Na₄BiInO₆ (C2) by r²SCAN -> K0 82 GPa
Ti₂V₃Ru (P6₃/mmc) by r²SCAN -> K0 188 GPa